Computed values

Within r2SCAN with HSE06 band edges, a Li dopant on a Sr site in monoclinic Sr4AlNbO8 (strontium aluminum niobium oxide) in No. 14 (site multiplicity 4, Wyckoff letter e, coordinates 0.21 0.22 0.55) (remark: further charges may be stable) is found to have a zero-phonon transition energy for electron capture by the q = 0 defect of 3.33 eV, a Franck–Condon shift for electron capture at charge 0 of 1.20 eV, a mean phonon energy ħω for electron capture at q = 0 of 60 meV, a lower limit of the Huang-Rhys parameter for electron capture at q = 0 of 20.1, a classical energy barrier to non-radiative electron capture by the defect in charge state 0 of 0.95 eV and a photoluminescence peak energy for radiative recombination of a conduction-band electron with the defect in charge state 0 of 2.13 eV. F vacancy in BaAl(BO3)F2 in P-62c was studied in r2SCAN with HSE06 band edges (remark: further charges may be stable), where its 0–0 transition energy for hole capture starting from charge state 0 equals 6.05 eV, its E_rel (h⁺ capture at q = 0) equals 1.89 eV, its mean phonon energy ħω for hole capture at q = 0 equals 61 meV, its lower bound on the HR factor for hole capture at charge 0 equals 30.9, its classical energy barrier for hole capture by multiphonon emission at charge 0 equals 2.29 eV and its peak emission energy Eem for hole capture at charge 0 (if radiative) equals 4.16 eV. A Cd dopant on a Na site in cubic Na2PtH6 (sodium platinum hydride) in No. 225 was studied in r2SCAN with HSE06 band edges (remark: further charges may be stable), where its 0–0 transition energy for hole capture starting from charge state 0 equals 3.65 eV, its E_rel (h⁺ capture at q = 0) equals 0.97 eV, its mean phonon energy ħω for hole capture at q = 0 equals 40 meV, its lower bound on the HR factor for hole capture at charge 0 equals 24.6, its classical energy barrier for hole capture by multiphonon emission at charge 0 equals 1.83 eV and its peak emission energy Eem for hole capture at charge 0 (if radiative) equals 2.67 eV. Within r2SCAN with HSE06 band edges, a F dopant on an O site in orthorhombic Sr2PO3N in No. 62 (4c (0.5, 0.25, 0.57)) is found to have a 0–0 transition energy for hole capture starting from charge state -1 of 2.86 eV, an E_rel (h⁺ capture at q = -1) of 1.44 eV, a mean phonon energy ħω for hole capture at q = -1 of 70 meV, a lower bound on the HR factor for hole capture at charge -1 of 20.7, a classical energy barrier for hole capture by multiphonon emission at charge -1 of 0.35 eV and a peak emission energy Eem for hole capture at charge -1 (if radiative) of 1.42 eV. A Mg dopant on a Ga site in monoclinic Sr6Y2Ga4O15 (strontium yttrium gallium oxide) in No. 5 (4c (0.19, 0.07, 0.76)) was studied in r2SCAN with HSE06 band edges, where its zero-phonon transition energy for electron capture by the q = 0 defect equals 4.19 eV, its Franck–Condon shift for electron capture at charge 0 equals 1.35 eV, its mean phonon energy ħω for electron capture at q = 0 equals 53 meV, its classical energy barrier to non-radiative electron capture by the defect in charge state 0 equals 1.48 eV, its photoluminescence peak energy for radiative recombination of a conduction-band electron with the defect in charge state 0 equals 2.83 eV and its emission FWHM at 300 K for electron capture in charge state 0 equals 0.72 eV. Within r2SCAN with HSE06 band edges, an Al dopant on a Mg site in hexagonal magnesium cyanamide in No. 194 (remark: further charges may be stable) is found to have a 0–0 transition energy for hole capture starting from charge state 0 of 3.45 eV, an E_rel (h⁺ capture at q = 0) of 2.16 eV, a mean phonon energy ħω for hole capture at q = 0 of 102 meV, a lower bound on the HR factor for hole capture at charge 0 of 21.2, a classical energy barrier for hole capture by multiphonon emission at charge 0 of 0.19 eV and a peak emission energy Eem for hole capture at charge 0 (if radiative) of 1.29 eV. A Li dopant on a Ca site in dolomite calcium magnesium carbonate was studied in r2SCAN with HSE06 band edges (remark: further charges may be stable), where its zero-phonon transition energy for electron capture by the q = 0 defect equals 5.17 eV, its Franck–Condon shift for electron capture at charge 0 equals 1.43 eV, its mean phonon energy ħω for electron capture at q = 0 equals 96 meV, its lower limit of the Huang-Rhys parameter for electron capture at q = 0 equals 14.9, its classical energy barrier to non-radiative electron capture by the defect in charge state 0 equals 2.46 eV and its photoluminescence peak energy for radiative recombination of a conduction-band electron with the defect in charge state 0 equals 3.75 eV. Within r2SCAN with HSE06 band edges, Ni on Sr's site in SrSeO3 in P21/m is found to have a 0–0 transition energy for hole capture starting from charge state -1 of 3.76 eV, an E_rel (h⁺ capture at q = -1) of 1.32 eV, a mean phonon energy ħω for hole capture at q = -1 of 38 meV, a classical energy barrier for hole capture by multiphonon emission at charge -1 of 1.13 eV, a peak emission energy Eem for hole capture at charge -1 (if radiative) of 2.44 eV and a free-to-bound emission linewidth at 300 K (hole capture in charge state -1) of 0.67 eV. Within r2SCAN with HSE06 band edges, a Cl dopant on an O site in orthorhombic strontium metaborate in No. 60 (8d: 0.09, 0.24, 0.59) is found to have a 0–0 transition energy for hole capture starting from charge state -1 of 4.17 eV, an E_rel (h⁺ capture at q = -1) of 2.09 eV, a mean phonon energy ħω for hole capture at q = -1 of 92 meV, a peak emission energy Eem for hole capture at charge -1 (if radiative) of 2.08 eV and a free-to-bound emission linewidth at 300 K (hole capture in charge state -1) of 1.06 eV. Within DFT-HSE06, an Al dopant on a Ge site in tetragonal hafnium germanate in No. 88 is found to have a zero-phonon transition energy for electron capture by the q = 0 defect of 5.42 eV, a Franck–Condon shift for electron capture at charge 0 of 1.39 eV, a mean phonon energy ħω for electron capture at q = 0 of 55 meV, a lower limit of the Huang-Rhys parameter for electron capture at q = 0 of 25.1, a classical energy barrier to non-radiative electron capture by the defect in charge state 0 of 2.91 eV and a photoluminescence peak energy for radiative recombination of a conduction-band electron with the defect in charge state 0 of 4.03 eV. Within r2SCAN with HSE06 band edges, antisite Ca on the vanadium sublattice in orthorhombic VCa2O4Cl in No. 57 is found to have a 0–0 transition energy for hole capture starting from charge state -1 of 2.49 eV, an E_rel (h⁺ capture at q = -1) of 1.50 eV, a peak emission energy Eem for hole capture at charge -1 (if radiative) of 1.00 eV and a free-to-bound emission linewidth at 300 K (hole capture in charge state -1) of 0.67 eV. Interstitial O in K2TiO3 in Cmcm was studied in r2SCAN with HSE06 band edges (remark: further charges may be stable), where its 0–0 transition energy for hole capture starting from charge state -1 equals 2.98 eV and its E_rel (h⁺ capture at q = -1) equals 2.45 eV.